DFT results

Cd2Sn2P3Sb (C2); r²SCAN+rVV10; unit cell volume: 436.1 Å³; number of formula units Z: 2
SrLaPS (R3m); HSE06; unit cell volume (hexagonal axes, Z = 3): 334.6 Å³
MnFe (P4/mmm); PBE (remark: doubtful); unit cell volume (2 atoms): 21.14 Å³; volume per atom: 10.57 Å³
GeSn3O8 (Pmmm); SevenNet-0 (machine-learned potential); unit cell volume: 142.8 Å³; number of formula units Z: 1
PbSbAsO6 (P312); MACE-MPA-0 (machine-learned potential); unit cell volume: 128.4 Å³; number of formula units Z: 1; volume per atom: 14.27 Å³
AuGaSe2 (P4_2/m); r²SCAN; unit cell volume (8 atoms): 246.5 Å³
K2MnBr6 (Fm-3m); r²SCAN+U; unit cell volume (36 atoms): 1099 Å³
Rh5Ir4 (I4/mmm); r²SCAN; unit cell volume (Z = 2): 250.7 Å³
hexagonal YAlO3 (P6_3/mmc); r²SCAN; unit cell volume (10 atoms): 117.5 Å³; volume per atom: 11.75 Å³
Ni2Ge (P6_3/mmc); HSE06; unit cell volume (6 atoms): 68.78 Å³
Nd2TiO2N2 (Cmce); r²SCAN; unit cell volume (Z = 4): 381.9 Å³
CdZn5O6 (P3m1); PBEsol; unit cell volume (12 atoms): 148.9 Å³
ordered Mg0.25Cd0.75Te (C2/m); r²SCAN; unit cell volume (16 atoms): 449.1 Å³
skutterudite RhAs3; PBE+D3; unit cell volume (Z = 8): 608.3 Å³
GaAl4As4Bi (R3m); MACE-MPA-0 (machine-learned potential); unit cell volume (hexagonal axes): 745.4 Å³; number of atoms in the cell: 30; volume per atom: 24.85 Å³
FeAu7 (Fm-3m); MACE-MPA-0 (machine-learned potential); unit cell volume: 563.1 Å³; number of atoms in the cell: 32
InGa3Sb3As (Amm2); MACE-MPA-0 (machine-learned potential); unit cell volume: 480.8 Å³; number of atoms in the cell: 16
Sb4SiSe4S4 (Imm2); MS2; unit cell volume (26 atoms): 710.0 Å³; volume per atom: 27.31 Å³
CaAg2SiSe4 (I222); HSE06; unit cell volume (16 atoms): 399.0 Å³; volume per atom: 24.94 Å³
CoNiCuSn (P2_1/m); MACE-MPA-0 (machine-learned potential); unit cell volume: 106.6 Å³; number of atoms in the cell: 8
Li5Mn2BiN2 (Cmcm); r²SCAN; unit cell volume: 615.6 Å³; number of atoms in the cell: 40
AlIn2N3 (Imm2); r²SCAN; unit cell volume: 164.1 Å³; number of formula units Z: 2
Cs8Au5H (I-4); r²SCAN; unit cell volume: 1227 Å³; number of atoms in the cell: 28; volume per atom: 43.81 Å³
NaYbIn4 (P-6m2); PBE; unit cell volume (6 atoms): 163.4 Å³